Simulation summary

r²SCAN run on Fe5Nb4Ni2Si [C2/m, no. 12], (112)-oriented surface finished: E_surf = 2.68 J m⁻²
rev-vdW-DF2 run on Cu4RhZn5 [P4/mmm, no. 123], (110)-oriented surface, 4.2 Å film (remark: doubtful: it includes the strain energy of another functional's geometry) finished: E_surf = 1.33 J m⁻²
r²SCAN run on Sc2Nb3Ge4 [Pnma], (100) surface, ending in 2 Sc over Ge finished: E_surf = 2.00 J m⁻²
GGA-PBEsol run on GeMnSc [P4/nmm, no. 129], (001)-oriented surface, 20.2 Å film finished: E_surf = 1.03 J m⁻²
r²SCAN run on AgLa3S7Sn [P63, no. 173], (10-10)-oriented surface, S-terminated, with S and La beneath finished: E_surf = 0.60 J m⁻²
r²SCAN run on thallium dihydrogen phosphate [P21/c, no. 14], (100)-oriented surface, terminated by a half layer of H, with O beneath finished: E_surf = 0.25 J m⁻²
r²SCAN run on AlGeMn2Th [I4mm, no. 107], (001)-oriented surface finished: E_surf = 1.73 J m⁻²
HSEsol run on gadolinium pyrogermanate [C2/m, no. 12], (110)-oriented surface, 11.1 Å film (remark: doubtful: it includes the strain energy of another functional's geometry) finished: E_surf = 0.97 J m⁻²
r²SCAN run on H3Li2Pd2 [Cmmm, no. 65], (010)-oriented surface finished: E_surf = 0.74 J m⁻²
r²SCAN run on Mn2PdSi [Fm-3m, no. 225], (211)-oriented surface (remark: perhaps lowered by a distortion) finished: E_surf = 1.35 J m⁻²
MS0 run on Al3Fe4Si [P4/mmm, no. 123], (110)-oriented surface, 9.9 Å film (remark: doubtful: it includes the strain energy of another functional's geometry) finished: E_surf = 2.29 J m⁻²
r²SCAN run on CuPt2 [Pnma, no. 62], (001)-oriented surface finished: E_surf = 1.73 J m⁻²
EAM (force field) run on AgCu4 [C2/m, no. 12], (001)-oriented surface, 4.1 Å film finished: E_surf = 1.56 J m⁻²
r²SCAN run on CuGeNd3S7 [P63, no. 173], (10-10)-oriented surface, S-terminated, with S and Nd beneath finished: E_surf = 0.68 J m⁻²
r²SCAN run on O14P4Sn3 [P21/c, no. 14], (11-1)-oriented surface finished: E_surf = 0.27 J m⁻²
HSE12 run on Ga2RuSc6 [P-62m, no. 189], (10-10)-oriented surface, 13.2 Å film (remark: doubtful: it includes the strain energy of another functional's geometry) finished: E_surf = 1.40 J m⁻²
r²SCAN+rVV10 run on Ag8Cd3Ge4HfSe4Te12 [Cm, no. 8], (20-1)-oriented surface finished: E_surf = 0.30 J m⁻²
r²SCAN+rVV10 run on PtSe7Ta2 [C2/m, no. 12], (20-1)-oriented surface, terminated by Se (out of TaSe), with a half layer of Se, Ta, Se, a half layer of Se, Pt, Se, Se, Ta (out of TaSe) and Se beneath finished: E_surf = 0.37 J m⁻²
r²SCAN run on Y7Pd2Se2 [Imm2], (010) surface, 15.2 Å film finished: E_surf = 1.42 J m⁻²
GGA-PBEsol run on Be5Ni4Si2 [P-3m1, no. 164], (01-14)-oriented surface, no spin finished: E_surf = 2.22 J m⁻²
GGA-PBEsol run on HLaN2Si [Pca21, no. 29], (100)-oriented surface finished: E_surf = 1.35 J m⁻²
r²SCAN run on Ti5TaC4 [C2/m], (100) surface, ending in Ti2C over TiTaC2 finished: E_surf = 1.83 J m⁻²
r²SCAN run on S4SiSr2 [P21/m, no. 11], (011)-oriented surface, SrS-terminated, with S beneath finished: E_surf = 0.33 J m⁻²
PET-OMAD-S (machine-learned potential) run on CuPd2Pt [Cmcm, no. 63], (001)-oriented surface, 9.6 Å film finished: E_surf = 1.84 J m⁻²
EAM (force field) run on Mo2Ni [I4/mcm, no. 140], (101)-oriented surface, 7.4 Å film finished: E_surf = 2.25 J m⁻²
r²SCAN run on Lu2TaMnC3 [Cm], (001) surface finished: E_surf = 1.86 J m⁻²
r²SCAN run on Ir2Ru3V [Cmcm, no. 63], (001)-oriented surface finished: E_surf = 2.62 J m⁻²
optB88-vdW run on AlCo2 [Cmmm, no. 65], (100)-oriented surface, 8.0 Å film (remark: doubtful: it includes the strain energy of another functional's geometry) finished: E_surf = 2.27 J m⁻²
r²SCAN+rVV10 run on CaCo2PSi [I4mm, no. 107], (100)-oriented surface, 3.8 Å film finished: E_surf = 1.96 J m⁻²
r²SCAN run on KLaAg6Sc3TaO12 [P312], (2-1-12) surface finished: E_surf = 0.81 J m⁻²
r²SCAN+rVV10 run on MgZr2 [R-3m, no. 166], (0001)-oriented surface finished: E_surf = 1.39 J m⁻²
r²SCAN run on CaO2 [Pa-3], (210) surface finished: E_surf = 0.88 J m⁻²